First-principles data

In experiments on CuS2 (Pa-3), the density is 4.24 g/cm³ (pyrite type). At the DFT-r2SCAN level, CuS2 (space group #205) shows a hull distance of 10 meV per atom, an energy of cohesion of 3.45 eV atom⁻¹, a DOS at the Fermi level of 0.48 per eV per atom, a band-structure Sommerfeld coefficient γ_band of 3.39 mJ/(mol K²) and a mass density of 4.38 g/cm3.

At the DFT-r2SCAN level, CaRh2Ga (space group P63/mmc) shows a hull distance of 0.0 meV per atom, an energy of cohesion of 4.63 eV atom⁻¹, a DOS at the Fermi level of 0.46 per eV per atom, a band-structure Sommerfeld coefficient γ_band of 4.36 mJ/(mol K²) and a mass density of 7.55 g/cm3.

According to DFT-r2SCAN, KLi6O6Ta (space group #166) has a heat capacity at constant volume (50 K) of 27 J/(mol K), a heat capacity at constant volume (100 K) of 76 J/(mol K), a heat capacity at constant volume (200 K) of 185 J/(mol K), a heat capacity at constant volume (298 K) of 251 J/(mol K), a heat capacity at constant volume (600 K) of 319 J/(mol K) and a heat capacity at constant volume (1000 K) of 337 J/(mol K).

At the PBEsol+DMFT level, TiSi (space group Fm-3m) shows an electronic specific heat coefficient of 1.344 mJ/(mol K²).

At the DFT-r2SCAN level, CaIr6Al12 (space group R-3m) shows a hull distance of 121 meV per atom, an energy of cohesion of 5.38 eV atom⁻¹, a DOS at the Fermi level of 0.32 per eV per atom, a band-structure Sommerfeld coefficient γ_band of 14.2 mJ/(mol K²), a mass density of 7.88 g/cm3 and an E_form (SOC) of -0.745 eV atom⁻¹.

At the PBEsol+DMFT level, infinite-layer NiO2Y shows an electronic specific heat coefficient of 23.648 mJ/(mol K²).

At the DFT-r2SCAN level, AsCePd (space group #194) shows a hull distance of 0.0 meV per atom, an energy of cohesion of 4.97 eV atom⁻¹, a DOS at the Fermi level of 0.14 per eV per atom, a band-structure Sommerfeld coefficient γ_band of 0.96 mJ/(mol K²) and a mass density of 8.17 g/cm3.

According to DFT-r2SCAN, O8Pd3Sr2 (space group #12) has a heat capacity at constant volume (50 K) of 36 J/(mol K), a heat capacity at constant volume (100 K) of 98 J/(mol K), a heat capacity at constant volume (200 K) of 192 J/(mol K), a heat capacity at constant volume (298 K) of 247 J/(mol K), a heat capacity at constant volume (600 K) of 302 J/(mol K) and a heat capacity at constant volume (1000 K) of 316 J/(mol K).

According to r2SCAN+U+rVV10, RbNiBr3 (space group P63/mmc) has a vibrational entropy S_vib at T = 50 K of 45.5 J/(mol K), a vibrational entropy S_vib at T = 100 K of 104.0 J/(mol K), a vibrational entropy S_vib at T = 200 K of 181.0 J/(mol K), a vibrational entropy S_vib at T = 298 K of 228.5 J/(mol K), a vibrational entropy S_vib at T = 600 K of 314.5 J/(mol K) and a vibrational entropy S_vib at T = 1000 K of 378.0 J/(mol K).

According to DFT-r2SCAN, Y2RhPt (space group P4/mmm) has a hull distance of 37 meV per atom, an energy of cohesion of 5.92 eV atom⁻¹, a DOS at the Fermi level of 0.53 per eV per atom, a band-structure Sommerfeld coefficient γ_band of 5.00 mJ/(mol K²), a mass density of 9.62 g/cm3 and an E_form (SOC) of -1.055 eV atom⁻¹.

At the PBEsol+DMFT level, Ir2Ru (space group #71) shows an electronic specific heat coefficient of 6.855 mJ/(mol K²).

According to PBEsol+DMFT, NiSe4Te (space group #2) has an electronic specific heat coefficient of 11.202 mJ/(mol K²).

At the r2SCAN+rVV10 level, SrCaZnSbAs (space group Cmc21) shows a vibrational entropy S_vib at T = 50 K of 24.5 J/(mol K), a vibrational entropy S_vib at T = 100 K of 73.5 J/(mol K), a vibrational entropy S_vib at T = 200 K of 146.0 J/(mol K), a vibrational entropy S_vib at T = 298 K of 193.0 J/(mol K), a vibrational entropy S_vib at T = 600 K of 278.0 J/(mol K) and a vibrational entropy S_vib at T = 1000 K of 341.5 J/(mol K).

According to DFT-r2SCAN, LaZnGa2 (space group Cmcm) has a hull distance of 137 meV per atom, an energy of cohesion of 3.31 eV atom⁻¹, a DOS at the Fermi level of 0.38 per eV per atom, a band-structure Sommerfeld coefficient γ_band of 3.56 mJ/(mol K²) and a mass density of 6.82 g/cm3.

According to PBEsol+DMFT, CrN4RuV2 (space group #156) (-3.6% uniaxial strain parallel to [1-100]) has an electronic specific heat coefficient of 15.536 mJ/(mol K²).

At the DFT-r2SCAN level, Fe2Pt4Rh3 (space group #12) shows a hull distance of 49 meV per atom, an energy of cohesion of 5.57 eV atom⁻¹, a DOS at the Fermi level of 0.89 per eV per atom, a band-structure Sommerfeld coefficient γ_band of 18.99 mJ/(mol K²), a mass density of 15.56 g/cm3 and an E_form (SOC) of -0.185 eV atom⁻¹.

At the DFT-r2SCAN level, CuGdGe (space group #194) shows a hull distance of 0.0 meV per atom, an energy of cohesion of 4.65 eV atom⁻¹, a DOS at the Fermi level of 0.22 per eV per atom, a band-structure Sommerfeld coefficient γ_band of 1.59 mJ/(mol K²) and a mass density of 8.30 g/cm3.

At the DFT-r2SCAN level, CrSi2-type Ge2Nb shows a heat capacity at constant volume (50 K) of 15.3 J/(mol K), a heat capacity at constant volume (100 K) of 44.7 J/(mol K), a heat capacity at constant volume (200 K) of 64.8 J/(mol K), a heat capacity at constant volume (298 K) of 70.2 J/(mol K), a heat capacity at constant volume (600 K) of 73.5 J/(mol K) and a heat capacity at constant volume (1000 K) of 74.4 J/(mol K).

At the r2SCAN+U level, O3VY (space group #15) shows a heat capacity at constant volume (50 K) of 11.0 J/(mol K), a heat capacity at constant volume (100 K) of 36.0 J/(mol K), a heat capacity at constant volume (200 K) of 76.5 J/(mol K), a heat capacity at constant volume (298 K) of 97.0 J/(mol K), a heat capacity at constant volume (600 K) of 116.5 J/(mol K) and a heat capacity at constant volume (1000 K) of 121.5 J/(mol K).

According to r2SCAN, harmonic, C2Th3Tl (space group #194) has an ω_upper/ω_lower of the lowest phonon gap (r2SCAN, 1 if none) of 2.13, a zero-point energy (r2SCAN) of 31.9 meV per atom and a S_vib(298 K, r2SCAN) of 230.4 J/(mol K).

At the DFT-r2SCAN level, Na3VO4·3H2O (space group #146) shows a vibrational entropy S_vib at T = 100 K of 66 J/(mol K), a vibrational entropy S_vib at T = 200 K of 175 J/(mol K), a vibrational entropy S_vib at T = 298 K of 267 J/(mol K), a vibrational entropy S_vib at T = 600 K of 468 J/(mol K) and a vibrational entropy S_vib at T = 1000 K of 641 J/(mol K).

At the PBEsol+DMFT level, CoTi3 (space group #71) shows an electronic specific heat coefficient of 14.296 mJ/(mol K²).

At the DFT-r2SCAN level, Ir2YZn3 (space group #191) shows a hull distance of 0.0 meV per atom, an energy of cohesion of 4.37 eV atom⁻¹, a DOS at the Fermi level of 0.32 per eV per atom, a band-structure Sommerfeld coefficient γ_band of 4.56 mJ/(mol K²), a mass density of 10.98 g/cm3 and an E_form (SOC) of -0.561 eV atom⁻¹.

According to DFT-r2SCAN, Ag2GaLa3 (space group #123) has a hull distance of 20 meV per atom, an energy of cohesion of 3.78 eV atom⁻¹, a DOS at the Fermi level of 0.80 per eV per atom, a band-structure Sommerfeld coefficient γ_band of 11.28 mJ/(mol K²) and a mass density of 7.08 g/cm3.

At the a learned potential, harmonic, at constant volume, without any electrons' part, on a structure that the potential relaxed and DFT didn't level, NiO4Sb2 (space group #135) shows a harmonic phonon heat capacity at 298 K calculated with a machine-learned potential of 136.5 J/(mol K).

According to r2SCAN+U, FeO6Si2Zn (space group #15) has a heat capacity at constant volume (50 K) of 23 J/(mol K), a heat capacity at constant volume (100 K) of 67 J/(mol K), a heat capacity at constant volume (200 K) of 130 J/(mol K), a heat capacity at constant volume (298 K) of 168 J/(mol K), a heat capacity at constant volume (600 K) of 219 J/(mol K) and a heat capacity at constant volume (1000 K) of 237 J/(mol K).

According to DFT-r2SCAN, HfNiPt6 (space group P4/mmm) has a hull distance of 16 meV per atom, an energy of cohesion of 6.25 eV atom⁻¹, a DOS at the Fermi level of 0.98 per eV per atom, a band-structure Sommerfeld coefficient γ_band of 18.48 mJ/(mol K²), a mass density of 19.14 g/cm3 and an E_form (SOC) of -0.595 eV atom⁻¹.

At the r2SCAN, harmonic level, YGeSi (space group Cmcm) (element: Ge) shows an ω_upper/ω_lower of the lowest phonon gap (r2SCAN, 1 if none) of 1.25, a zero-point energy (r2SCAN) of 33.3 meV per atom, a S_vib(298 K, r2SCAN) of 97.5 J/(mol K), a r2SCAN Ge-projected mean phonon frequency ⟨ω⟩ of 115 cm-1, a r²SCAN average force constant of germanium of 60 N/m and a r2SCAN rms vibrational amplitude of Ge per Cartesian direction at 0 K of 0.0464 Å.

At the r2SCAN+rVV10 level, a-Al0.67Si0.18Bi0.15O1.59 (remark: a learned potential made the glass) shows a phonon contribution to the entropy at room temperature of 1.86 k_B per atom and a zero-point energy (ZPE) of 87.8 meV per atom.

At the DFT-r2SCAN level, BaInPd2 (space group #194) shows a hull distance of 16 meV per atom, an energy of cohesion of 3.84 eV atom⁻¹, a DOS at the Fermi level of 0.51 per eV per atom, a band-structure Sommerfeld coefficient γ_band of 4.76 mJ/(mol K²) and a mass density of 7.41 g/cm3.

According to r2SCAN+rVV10, F13Ti2 (space group #2) has a hull distance of 142 meV per atom, an energy of cohesion of 3.75 eV atom⁻¹, a DOS at the Fermi level of 0.53 per eV per atom, a band-structure Sommerfeld coefficient γ_band of 18.6 mJ/(mol K²) and a mass density of 2.74 g/cm3.

At the PBEsol+DMFT level, Cu4RuTa (space group #216) shows an electronic specific heat coefficient of 9.456 mJ/(mol K²).